## Mg3ZnTe4 (P-43m), Ho on Zn's site
hybrid DFT (HSE06) results
remark: 4f levels left out
transition level above valence band (+1/0): 2.77 eV
transition level below conduction band (+1/0): 0.05 eV

## Y2Pt3Cu(10-10) slab (P6_3/mmc), thickness t = 9.4 Å
optB88-vdW results
work function: 3.7 eV

## Y4PbPTe2 (Imma)
DFT (r2SCAN) results
density of states within about 0.4 eV of the Fermi level: 0.267 states/eV per atom
shear modulus (Hill average): 41.97 GPa
Young's modulus (Hill average): 104.0 GPa
Poisson's ratio (Hill average): 0.238
longitudinal speed of sound in a polycrystal: 4.434 km/s
transverse speed of sound in a polycrystal: 2.598 km/s

## NiSbTe (Pmn2_1)
DFT (r2SCAN) results
states at the Fermi level: 0.58 per eV per atom